{"compound": "MnF5", "space_group": "Pbcm, orthorhombic", "method": "r2SCAN+U+rVV10", "manganese 3d occupation number per atom": 4.5, "mean energy of the filled manganese 3d states measured from the valence band edge [eV]": -4.29, "fluorine 2p occupation number per atom": 5.4, "mean energy of the filled fluorine 2p states measured from the valence band edge [eV]": -2.44}
{"compound": "LaInGeS4", "space_group": "P21, monoclinic", "method": "r2SCAN + spin-orbit coupling", "intrinsic S at 900 K [μV K⁻¹]": 135}